Computed values

formula	symmetry	functional	rms displacement along one axis at 0 K (Na) [Å]	rms displacement along one axis at 0 K (Cr) [Å]	rms displacement along one axis at 0 K (Ti) [Å]	rms displacement along one axis at 0 K (Se) [Å]
Na<sub>2</sub>CrTi<sub>2</sub>Se<sub>6</sub>	#2	r2SCAN	0.074	0.044	0.050	0.043